Computed values

Calculations on Ba at the Sr position (4-fold site) in Sr9CaSi6 (space group C2/m, No. 12) (substituted fraction x = 1/18) with DFT-PBEsol yield a substitution energy of 0.23 eV.